Simulation summary

When Hf2O(PO4)2 (space group Cmce) is calculated with DFT-r2SCAN, the energy above hull is 5 meV/atom, the cohesive energy is 6.58 eV/atom, the density is 5.50 g/cm³ and the formation energy with spin-orbit coupling is -3.112 eV/atom.